Calculated properties

With r2SCAN+rVV10, we obtain for C<sub>20</sub>H<sub>20</sub>S<sub>2</sub> (space group P-1) an E(VB) − E(VB−1) of 0.45 eV.
With r2SCAN+rVV10, we obtain for ordered K<sub>0.5</sub>Li<sub>0.5</sub>Se (space group I-42d) a Se 4p partial density of states at the Fermi level per eV per Se atom of 0.25.
Calculations on ZnCo<sub>2</sub>O<sub>4</sub> (space group Fd-3m) with r²SCAN yield an E<sub>form</sub> of -1.50 eV atom⁻¹.
With r²SCAN, we obtain for Cu<sub>2</sub>BeSiS<sub>4</sub> (space group I-42m) a frequency of the strongest Raman-active phonon of 378 cm-1, an area % of the strongest Raman peak of 40, a scattering efficiency of the most intense Raman band of 1300 ×10⁻⁹ per cm per sr, a total Raman scattering efficiency S of 3300 ×10⁻⁹ per cm per sr and an average high-frequency dielectric constant ε<sub>∞</sub> of 6.58.